Calculated properties

Ba₂Ga₅Ge₃ (Ibam, no. 72) / DFT-r2SCAN / E_above_hull: 66 meV/atom / E_coh: 3.42 eV per atom / DOS at EF: 0.28 per eV per atom / γ_band: 6.6 mJ/(mol K²) / theoretical density: 6.11 g/cc
Mg₇In (P6̄m2, no. 187) / DFT-r2SCAN / E_above_hull: 7 meV/atom / E_coh: 1.85 eV per atom / DOS at EF: 0.36 per eV per atom / γ_band: 6.88 mJ/(mol K²) / theoretical density: 2.64 g/cc
Mg₂Au₂Sb (P4/mbm, no. 127) / DFT-r2SCAN / E_above_hull: 111 meV/atom / E_coh: 2.98 eV per atom / DOS at EF: 0.32 per eV per atom / γ_band: 3.75 mJ/(mol K²) / theoretical density: 9.49 g/cc / formation energy per atom including spin-orbit coupling: -0.430 eV per atom
BaAg₂In₂ (Pnma, no. 62) / DFT-r2SCAN / E_above_hull: 30 meV/atom / E_coh: 2.88 eV per atom / DOS at EF: 0.62 per eV per atom / γ_band: 7.30 mJ/(mol K²) / theoretical density: 7.21 g/cc